1. monoclinic Sn2Ge2SSe7 (space group Cm): PET-MAD-S 1.6+D3(BJ) (machine-learned potential) volume of the unit cell (24 atoms) 578.6 Å³
2. tetragonal ReFePdNi5 (space group P4/mmm): GGA-PBEsol unit cell volume (8 atoms) 93.00 Å³
3. trigonal Ta4W5 (space group P-3m1): SCAN unit cell volume (Z = 1) 146.5 Å³
4. monoclinic HfZrGa2 (space group P21/c): GGA-PBEsol unit cell volume (16 atoms) 294.3 Å³
5. orthorhombic TaTiGe (space group Fmmm): r2SCAN meta-GGA cell volume V 394.7 Å³, number of formula units Z 8
6. orthorhombic Sc2PtCuAl4 (space group Amm2): PET-MAD-S 1.6 (machine-learned potential) conventional cell volume (Z = 2) 268.7 Å³
7. tetragonal FeCoPtNi (space group I-4m2): PET-OMat-S (machine-learned potential) volume of the unit cell 99.15 Å³, number of atoms in the cell 8
8. RuO2 (space group P42/mnm): MACE-MPA-0 (machine-learned potential) conventional cell volume 65.84 Å³, number of formula units Z 2
9. Mg14HfZn (space group Amm2): r2SCAN meta-GGA conventional cell volume (Z = 2) 693.1 Å³
10. orthorhombic Y4SnGeN (space group Cmcm): r2SCAN meta-GGA unit cell volume 671.7 Å³, number of formula units Z 4
11. cubic K3MoS4 (space group I-43m): r2SCAN meta-GGA cell volume V (16 atoms) 455.7 Å³, volume per atom 28.48 Å³
12. monoclinic Li2EuGeO2S2 (space group C2): r2SCAN meta-GGA cell volume (16 atoms) 265.4 Å³, volume per atom 16.59 Å³
13. tetragonal Cd4HgO5 (space group I4/m): r2SCAN meta-GGA cell volume V (20 atoms) 266.0 Å³
14. Ta3N4 (space group Pnma): r2SCAN meta-GGA volume of the unit cell (Z = 4) 288.4 Å³
15. tetragonal Ti4Ta4SeS3 (space group I4mm): r2SCAN+D3(BJ)-ATM cell volume 412.5 Å³, number of atoms in the cell 24
16. hexagonal Eu2Re3Os (space group P63/mmc): PBE+U cell volume (12 atoms) 230.8 Å³, volume per atom 19.23 Å³
17. tetragonal TiTaC2 (space group P4mm): GGA-PBEsol unit cell volume (Z = 3) 125.6 Å³
18. monoclinic Y5P (space group C2/m): HSE06 hybrid DFT unit-cell volume 375.7 Å³, number of atoms in the cell 12, volume per atom 31.31 Å³
19. BaPt2Au4 (space group I4/mmm): GGA-PBEsol unit cell volume 268.6 Å³, number of formula units Z 2
20. tetragonal KBaPd4Bi4 (space group P4mm): r2SCAN meta-GGA unit-cell volume 263.5 Å³, number of formula units Z 1
21. orthorhombic InAl3As3Sb (space group Amm2): SevenNet-l3i5 (machine-learned potential) cell volume V (16 atoms) 430.9 Å³
22. orthorhombic NiMnS2 (space group Pmma): r2SCAN meta-GGA unit cell volume 123.9 Å³, number of atoms in the cell 8, volume per atom 15.49 Å³
23. tetragonal Ca2YMg3 (space group P4/mmm): MS-B86bl cell volume V (6 atoms) 185.7 Å³, volume per atom 30.94 Å³
24. rhombohedral K3Cu3P2 (space group R-3m): r2SCAN meta-GGA unit cell volume (hexagonal axes, 24 atoms) 555.1 Å³